Calculations on Y3Mg3Au2Ga [P-62m] with r2SCAN yield an average QTAIM atomic volume of Y of 17.4 Å³, an average QTAIM atomic volume of Mg of 8.2 Å³, an average QTAIM atomic volume of Au of 41.7 Å³ and an average QTAIM atomic volume of Ga of 44.0 Å³.

Calculations on Sn4PtPdLa2 [Amm2, #38] with r2SCAN yield an average QTAIM atomic volume of La of 24.5 Å³, an average QTAIM atomic volume of Pd of 22.7 Å³, an average QTAIM atomic volume of Pt of 26.4 Å³ and an average QTAIM atomic volume of Sn of 26.2 Å³.

Calculations on CsK2TiF6 [P21/c] with r²SCAN+U yield an average QTAIM atomic volume of Cs of 36.1 Å³, an average QTAIM atomic volume of K of 19.8 Å³, an average QTAIM atomic volume of Ti of 8.1 Å³ and an average QTAIM atomic volume of F of 16.9 Å³.

With r2SCAN, we obtain for Pt2Pb4Sb2O13 [Imm2, #44] an average QTAIM atomic volume of Pb of 20.7 Å³, an average QTAIM atomic volume of Pt of 12.8 Å³, an average QTAIM atomic volume of Sb of 9.1 Å³ and an average QTAIM atomic volume of O of 12.4 Å³.